Calculated properties

KSbO3 (R-3) by HSE → calculated minimum direct band gap 4.84 eV
Ge4Se3S (No. 160), temperature: 600, bands: hse06, carriers: holes, doping: 19 by AMSET without the carriers' screening of phonons (r2SCAN's bands fitted to HSE06's, with spin-orbit coupling) → μ_p at 600 K from AMSET 35 cm2/V·s, second-best-axis μ_p at 600 K computed with AMSET 46 cm2/V·s, ratio of POP to total scattering rate for holes in the pristine crystal at T = 600 K 82 %, polar optical phonon scattering rate of holes in the pure crystal at 600 K 66.2 per ps, μ_p from AMSET at 600 K and 10¹⁹ holes/cm³ 31 cm2/V·s, hole conductivity σ_p from AMSET (10¹⁹ holes/cm³, 600 K) 102 S/cm